compound; symmetry; system; theory; remark; result
monoclinic Zr2SSe2Te; Cm; -1.5% uniaxial deformation along [010]; r²SCAN+D3(BJ)-ATM; -; volume 26.7 Å^3/atom
tetragonal LaSe2; P4/nmm; -; r²SCAN + spin-orbit coupling; The undoped crystal's own electrons and holes change the coefficient by 10 μV/K or more up to 10²⁰ per cm³ at 300 K, up to 10²¹ at 600 K and up to 10²¹ at 900 K, and the second set's often at heavier doping and lower temperature too. Those values hang on the overlap, and on giving electrons and holes the same relaxation time. r2SCAN can close a real gap; "intrinsic conductivity per unit relaxation time (σ/τ) at T = 300 K 490 ×10¹⁸ per Ω m s; intrinsic conductivity per unit relaxation time (σ/τ) at T = 600 K 490 ×10¹⁸ per Ω m s; intrinsic conductivity per unit relaxation time (σ/τ) at T = 900 K 480 ×10¹⁸ per Ω m s"
monoclinic V2O5; C2/m; T/K = 600; r²SCAN+rVV10; -; "median mean free path of heat-carrying phonons 7.5 nm; median heat-carrier speed 3.5 km s⁻¹; median heat-carrier lifetime 2.3 ps"
monoclinic Sr3HfV2O9; C2; -; r²SCAN+U; -; Curie–Weiss temperature 29 K
Y6Te3Se2S; C2/m; -; HSE; -; calculated Eg (with SOC) 0.00 eV
rhombohedral CdAl4P4Se; R3m; -; r²SCAN shifted to the HSE06 gap; -; "refractive index in the long-wavelength limit 2.66; high-frequency dielectric constant 7.06; 589 nm refractive index 2.84; static electronic birefringence 0.068; double refraction for 589 nm light 0.084; direct optical absorption onset E_onset at 1 μm⁻¹ 3.17 eV"
monoclinic CaSb2O4; C2/m; -; HSE; -; "high-frequency dielectric constant 4.17; refractive index 2.04; birefringence Δn 0.235; electronic zero-frequency reflectivity R(0) 0.117; electronic polarisability 14.0 Å³ per formula unit"
triclinic La2(Te2O5)(SO3)(SO4); P1; -; r²SCAN+rVV10; -; ΔEf -2.09 eV atom⁻¹
cubic ordered CdTe0.875Se0.125; F-43m; conduction-band electrons; r²SCAN + spin-orbit coupling; -; "max. power factor/τ (T = 300 K) 1.2 ×10¹⁰ W/(m K² s); max. power factor/τ (T = 600 K) 3.2 ×10¹⁰ W/(m K² s); max. power factor/τ (T = 900 K) 5.8 ×10¹⁰ W/(m K² s)"
CaBiO2Br; C2/m; -; GGA-PBEsol; -; volume 18.7 Å^3/atom
KTi2Br6; C2/m; -; r²SCAN+U+rVV10; -; "depth of the opposite-spin VBM below the overall VBM 2.07 eV; absolute difference between majority- and minority-spin CBM energies 1.70 eV"
monoclinic La2RhCuAu; P2_1/m; -; r²SCAN; -; "real part ε1 of the complex permittivity for 633 nm light 1.1; ε″(633 nm) 20"